Simulation summary

| Crystal | Symmetry | Method | Magnetic moment [μB per formula unit] |
|---|---|---|---|
| tetragonal FeCoSr2O6 | P4/mmm | r2SCAN | 6.38 |
| Ti2NbAl5 | I4/mmm | r2SCAN | 0.00 |
| tetragonal Co4Fe | I4/m | r2SCAN | 10.03 |
| trigonal Sb2PoTe2 | P-3m1 | rev-vdW-DF2 | 0.00 |